1. ScZrFeCu (No. 216): r2SCAN meta-GGA (remark: metallic, and in good metals electrons carry most of the heat) K/μ 2.34, longitudinal speed of sound 5.00 km s⁻¹, shear sound velocity 2.61 km s⁻¹, Debye velocity 2.92 km s⁻¹, Debye temperature (ΘD) 341 K, minimum phonon thermal conductivity 0.87 W/mK
2. Sc4Pd5Zn (No. 123): r2SCAN meta-GGA interband contribution to ε2 at 0.5 eV 72, interband contribution to ε2 at 0.75 eV 40, interband contribution to ε2 at 1 eV 21, interband contribution to ε2 at 1.25 eV 13, interband contribution to ε2 at 1.5 eV 9.3, interband contribution to ε2 at 2 eV 8.1
3. rock salt lead polonide(1 1 0), d_slab = 11.6 Å: PET-MAD-S 1.6 (machine-learned potential) surface energy γ 0.33 J m⁻²
4. Sc2GaGe (P21/m): r2SCAN meta-GGA (remark: metallic, and in good metals electrons carry most of the heat) K/μ 1.42, longitudinal speed of sound 5.97 km s⁻¹, shear sound velocity 3.60 km s⁻¹, Debye velocity 3.98 km s⁻¹, Debye temperature (ΘD) 440 K, minimum phonon thermal conductivity 1.0 W/mK